At the PBEsol level, ordered Ni3Si0.5Ge0.5 (P4/mmm) (+1% uniaxial strain along [100]) shows a V/N of 10.7 Å³/atom.
At the r²SCAN+U level, In3CrF6 (P4/mnc) shows an energy above the ground-state hull of 78 meV per atom and a mass per unit volume of 4.87 g cm⁻³.
At the HSE06 level, Y3Mn3Zn2N2 (R-3m) shows an average DOS within approximately ±0.4 eV of the Fermi level of 0.314 states/eV per atom, a spin polarization P close to the Fermi level of 20.53 % and a highest spin moment of any atom of 3.970 μB.
According to r²SCAN+rVV10, the (107) La3Ga4Ge4 surface (Immm) has a specific surface energy of 0.69 J/m^2.